Calculated properties

HSE06 gives Au2 Cd1 Si1 Te4 (space group No. 121) a calculated energy gap of 0.4 eV.
rev-vdW-DF2 predicts that Hf1 O4 Sb1 (space group No. 12) has a calculated energy gap of 0.0 eV.
HSE12s predicts that the (110) Cu5 Mo1 surface (space group No. 123) (thickness t = 9.0 Å) has a calculated energy gap of 0.0 eV.
r2SCAN+rVV10 gives bromine(V) oxide (space group No. 14) a calculated energy gap of 2.8 eV.